According to r²SCAN+SOC, V5MoRu4 (space group P4/mmm) has a magneto-crystalline anisotropy energy density K_MCA of -0.017 MJ/m³, a MCA energy of -0.0049 meV per magnetic atom and a spin contribution to the magnetization of 0.20 T.
According to r²SCAN+U, monoclinic VAs2O7 (space group P2_1) has a largest sphere-integrated spin magnetisation of 0.80 Bohr magnetons and an E(best non-AM order) − E(best AM order) of -1.9 meV per magnetic atom.
At the the study of a defect (r²SCAN+rVV10, against HSE06's band edges) level, Bi on S's site in 1T-ZrS2 (space group P-3m1) shows a defect formation energy at mid-gap under the most favorable growth conditions of 1.84 eV.
At the r2SCAN level, orthorhombic HfMoSi (space group Pnma) shows an absorptive part of the interband relative permittivity at 0.5 eV of 63, an absorptive part of the interband relative permittivity at 0.75 eV of 45, an absorptive part of the interband relative permittivity at 1 eV of 31, an absorptive part of the interband relative permittivity at 1.25 eV of 26, an absorptive part of the interband relative permittivity at 1.5 eV of 23 and an absorptive part of the interband relative permittivity at 2 eV of 22.
At the r2SCAN level, monoclinic gadolinium disulfide (GdS2) (space group P2_1/c) (calculated at 300 K) shows a lattice component of thermal conductivity (κl) of 2.8 W m⁻¹ K⁻¹, a lattice thermal conductivity κ_pure of isotopically pure material of 2.9 W m⁻¹ K⁻¹, a κL at 100 nm grain size of 2.1 W m⁻¹ K⁻¹, a phononic thermal diffusivity of 1.5 mm²/s, a volumetric heat capacity at constant volume of 1.84 MJ/(m³ K) and a heat-capacity-weighted relative anharmonic linewidth (% of phonon frequency) of 1.9.
At the r2SCAN level, SrCu2Zn5 (space group Immm) shows an absorption cross section per unit volume of a small sphere in water from 400 to 700 nm of 19 μm²/μm³ and an absorption cross section per unit volume of a small sphere in water from 700 to 1350 nm of 2.2 μm²/μm³.
According to r2SCAN, monoclinic C4N2H12Cl (space group P2_1/c) has a density of 1.260 g/cm^3, a mean NN distance of 1.132 angstrom, a cell length a of 5.848 angstrom, a b lattice parameter of 12.33 angstrom, a cell length c of 9.185 angstrom and an interaxial angle β in the conventional cell of 100.4 degrees.
At the HSE06 level, vacancy-mediated As diffusion on the Si sublattice in diamond-cubic silicon (-1 charge state, unpaired electrons: 2) (remark: If the spin changes on the way, to 0 unpaired electrons, the barrier in r2SCAN could be as low as 1.15 eV; If the spin changes on the way, to 0 unpaired electrons, the barrier in HSE06 could be as low as 1.19 eV; this method missed its lab check) shows a migration energy Em for 3D transport of 1.42 eV.
According to r2SCAN, tetragonal LaMnCuP2 (space group I-4m2) has a partial DOS of La 5d states at EF per eV and La atom of 0.30, a partial DOS of La 4f states at EF per eV and La atom of 0.041, a partial DOS of Mn 3d states at EF per eV and Mn atom of 0.26, a partial DOS of Cu 3d states at EF per eV and Cu atom of 0.078 and a partial DOS of P 3p states at EF per eV and P atom of 0.14.
According to r²SCAN+rVV10, monoclinic Cs2NpSnTe4 (space group P2/m) has a modulus of the Np atomic spin moment with SO coupling of 3.19 Bohr magnetons.
According to r2SCAN, cubic Ba2AlAsO6 (space group Fm-3m) has a lowest zone-center optical phonon frequency (negative if imaginary) of 155.1 cm⁻¹.
At the HSE06 level, rhombohedral CdGa4Sb4S (space group R3m) shows a lattice thermal conductivity along the a axis at room temperature from the Boltzmann transport equation with HSE06 of 13.03 W m⁻¹ K⁻¹, a κph,b (300 K, HSE06 BTE) of 13.03 W m⁻¹ K⁻¹, a c-axis κl at room temperature obtained by solving the BTE at the HSE06 level of 8.94 W m⁻¹ K⁻¹, a phonon mean free path at 50% cumulative lattice thermal conductivity at room temperature (BTE, HSE06) of 150.0 nm, an average isotopically pure lattice thermal conductivity at room temperature (BTE, HSE06) of 11.86 W m⁻¹ K⁻¹ and a four-phonon scattering fraction for heat-carrying phonons at room temperature (BTE, HSE06) of 15.0 %.
According to HSE06, tetragonal MnFe5Cd4 (space group P4/mmm) (fixed MnFe5Ga4 cell) has a D(E) averaged from about 0.2 eV below to about 0.2 eV above EF of 0.345 states/eV per atom, a spin polarization near the Fermi level of -19.74 % and a maximum local spin moment of 2.918 Bohr magnetons.
According to PBEsol, the orthorhombic AuSi(110) surface (space group Cmcm) has a vacuum work function of 4.43 eV.
At the r2SCAN level, tetragonal Nb4CoSi (space group P4/mcc) shows a bulk modulus of 200 GPa.
In experiments on Cu2ZnSiTe4 (I-42m), the band gap is 1.47 eV (stannite, 300 K, direct). At the HSE06 level, stannite-type Cu2ZnSiTe4 shows a computed minimum direct energy gap of 1.177 eV.